First-principles data

[SCAN] trigonal ZrTi5C4 (P3m1, No. 156): density of states within about 0.2 eV of the Fermi level = 0.300 states/eV per atom
[r2SCAN+rVV10 with HSE06 band edges] P-43m Cu3NbS4(100) on Fd-3m Ge(100), fit 2: valence offset (film less substrate) = -1.14 eV, conduction offset (film less substrate) = 0.769 eV
[r2SCAN+U] monoclinic SrLaMnTaO6(010) (Pc, No. 7), outermost layer O, subsurface O and SrO: outer atoms move out from slab middle (O) = -0.32 Å
[GGA-PBEsol] Ti4ZnBi2 (I4/mcm): shear modulus = 42 GPa, Young's modulus = 109 GPa
[r²SCAN] orthorhombic Hf3NiPd2GaAl2 (Amm2, No. 38): field gradient Vzz (Ni) = 2.30 ×10²¹ V/m², field gradient's asymmetry (Ni) = 0.43, quadrupole coupling size (Ni) = 9.01 MHz, highest NQR line (Ni) = 4.64 MHz, field gradient Vzz (Pd) = 11.1 ×10²¹ V/m², field gradient's asymmetry (Pd) = 0.27
[r²SCAN] 15R-zinc(II) sulfide, (0001) in-plane biaxial strain of +3%: lowest optical phonon at the zone centre (negative if imaginary) = 50.39 cm⁻¹
[r²SCAN] orthorhombic Pb2MgNpO8 (Cmmm, No. 65): energy above hull = 35 meV/atom, cohesive energy = 4.84 eV/atom, density = 8.21 g/cm³, formation energy with spin-orbit coupling = -1.950 eV/atom
[r²SCAN] rhombohedral SrCa2Pt9 (R-3m, No. 166): theoretical band gap = 0.0 eV
[HSE] In8Ga24O47Te (P1): theoretical band gap with spin-orbit coupling = 2.11 eV, density = 6.14 g/cm³, energy above competing phases = 58 meV/atom
[r²SCAN] tetragonal ScCoBC (P4/nmm, No. 129): volume = 11 Å³/atom
[HSE06+D3] ScInS3 (Cmc21), sheet, 1 layer: cleavage energy = 0.2 J/m2
[r2SCAN+rVV10] cubic RbAg3TiSe4 (P-43m, No. 215): electrons per atom (filled shells, Rb 4p) = 6.0, band centre from the valence band top (filled shells, Rb 4p) = -10.84 eV, electrons per atom (filled shells, Ag 4d) = 9.8, band centre from the valence band top (filled shells, Ag 4d) = -3.55 eV, electrons per atom (filled shells, Ti 3d) = 2.8, band centre from the valence band top (filled shells, Ti 3d) = -2.45 eV